First-principles data

Within r2SCAN, Ti5RhPd4 [P4/mmm, tetragonal] is found to have a mean Bader charge (Ti) of 1.29 e, a mean Bader charge (Rh) of -1.45 e and a mean Bader charge (Pd) of -1.25 e.

LaMg7Al5 [Imm2, orthorhombic] was studied in r2SCAN, where its mean Bader charge (La) equals 1.13 e and its mean Bader charge (Al) equals -1.85 e.

Within r2SCAN, Ta2NbV [P4/mmm] is found to have a mean Bader charge (Ta) of -0.17 e, a mean Bader charge (Nb) of 0.06 e and a mean Bader charge (V) of 0.27 e.

Rb2Ag2TiSe4 [C222, orthorhombic] was studied in r2SCAN+rVV10, where its mean Bader charge (Rb) equals 0.82 e, its mean Bader charge (Ag) equals 0.21 e, its mean Bader charge (Ti) equals 1.63 e and its mean Bader charge (Se) equals -0.92 e.

PbSiSe3 [C2/m, monoclinic] was studied in r2SCAN+rVV10, where its mean Bader charge (Pb) equals 0.97 e, its mean Bader charge (Si) equals 2.22 e and its mean Bader charge (Se) equals -1.07 e.

Sr2Pd2Sn [Fdd2, orthorhombic] was studied in r2SCAN, where its mean Bader charge (Sr) equals 1.34 e, its mean Bader charge (Pd) equals -1.06 e and its mean Bader charge (Sn) equals -0.56 e.

Within r2SCAN, YAuIn [P63/mmc, hexagonal] is found to have a mean Bader charge (Y) of 1.71 e, a mean Bader charge (Au) of -1.48 e and a mean Bader charge (In) of -0.23 e.

C4H6FO6Tb [C2/m] was studied in r2SCAN+rVV10, where its mean Bader charge (Tb) equals 2.35 e, its mean Bader charge (H) equals 0.28 e, its mean Bader charge (C) equals 1.10 e, its mean Bader charge (O) equals -1.26 e and its mean Bader charge (F) equals -0.80 e.